DFT results

monoclinic O1 Rb2 S1 Se1 Zn2 (Cm) by r2SCAN+rVV10 (remark: doubtful: it includes the strain energy of another functional's geometry) -> enthalpy of mixing ΔH$_{mix}$ from the C2/m end members Rb$_2$Zn$_2$OS$_2$ and Rb$_2$Zn$_2$OSe$_2$ 4.933 meV atom⁻¹